Calculated properties

crystal & space group & case & theory & result \\
\hline
Ba$_{2}$SrTeO$_{6}$ & R$\bar{3}$ & oxygen self-interstitial & HSE06 & ε(+1/0) − E$_{v}$ 0.66 eV; donor ionization energy (+1/0) 4.62 eV; ε(0/-2) − E$_{v}$ 3.40 eV; E$_{c}$ − ε(0/-2) 1.88 eV \\
Cu4MnCl6F & F-43m & - & r2SCAN+U & CIELAB lightness 35; CIELAB a* -1; CIE b* -3; chroma (C*$_{ab}$) 3 \\
Sr$_{3}$ScNb$_{2}$O$_{9}$ & P$\bar{3}$m1 & - & r2SCAN & unscreened Drude ħω_p 2.85 eV; smallest principal Drude plasma energy ħω_p 2.74 eV; lowest plasmon frequency 1.29 eV; width of the transparency window above the plasmon 3.14 eV; solar absorptance of an opaque sample 73 %; light transmittance τ$_{v}$ of a 10 nm layer 97 % \\
Bi$_{12}$SiO$_{20}$ (100)/trigonal SiO$_{2}$ (10$\bar{1}$1), fit 2 & - & - & r2SCAN+rVV10 & minimum distance across the interface d$_{min}$ 1.61 Å \\